phonons alone in r2SCAN, at 300 K predicts that cubic Ga3Zr in Pm-3m has a mean free path of electrons at 300 K in r2SCAN of 6.7 nm.
phonons alone in r2SCAN, at 300 K predicts that CoSn-type InNi has a mean free path of electrons at 300 K in r2SCAN of 16.9 nm.
phonons alone in r2SCAN, at 300 K predicts that trigonal Al2YC2 in P-3m1 has a mean free path of electrons at 300 K in r2SCAN of 10.1 nm.
phonons alone in r2SCAN, at 300 K predicts that Sc2TiB4H2 in R-3m has a mean free path of electrons at 300 K in r2SCAN of 7.9 nm.
phonons alone in r2SCAN, at 300 K gives rhombohedral Pd2Li3 in R-3m a mean free path of electrons at 300 K in r2SCAN of 20.6 nm.
phonons alone in r2SCAN, at 300 K predicts that tetragonal ZrGeTe in P4/nmm has a mean free path of electrons at 300 K in r2SCAN of 15.6 nm.
phonons alone in r2SCAN, at 300 K gives KIr2As2 in I4/mmm a mean free path of electrons at 300 K in r2SCAN of 9.3 nm.
phonons alone in r2SCAN, at 300 K gives TiCoRhBe in F-43m a mean free path of electrons at 300 K in r2SCAN of 64.3 nm.
phonons alone in r2SCAN, at 300 K gives LaThP2 in P4/mmm a mean free path of electrons at 300 K in r2SCAN of 11.7 nm.
phonons alone in r2SCAN, at 300 K predicts that orthorhombic InMg4Li in Amm2 has a mean free path of electrons at 300 K in r2SCAN of 17.5 nm.
phonons alone in r2SCAN, at 300 K gives PtAu in R-3m a mean free path of electrons at 300 K in r2SCAN of 26.8 nm.
phonons alone in r2SCAN, at 300 K predicts that Au3Cd in Pm-3m has a mean free path of electrons at 300 K in r2SCAN of 14.2 nm.
phonons alone in r2SCAN, at 300 K predicts that tetragonal TcTi2B2 in P4/mbm has a mean free path of electrons at 300 K in r2SCAN of 20.2 nm.
phonons alone in r2SCAN, at 300 K gives tetragonal InRh2Sc in P4/mmm a mean free path of electrons at 300 K in r2SCAN of 15.7 nm.
phonons alone in r2SCAN, at 300 K predicts that Sc2SnN in P63/mmc has a mean free path of electrons at 300 K in r2SCAN of 11.9 nm.
phonons alone in r2SCAN, at 300 K gives tetragonal InNi5P in P4/mmm a mean free path of electrons at 300 K in r2SCAN of 24.6 nm.
phonons alone in r2SCAN, at 300 K predicts that tetragonal Cd2Pd2Mg in I4/mmm has a mean free path of electrons at 300 K in r2SCAN of 15.3 nm.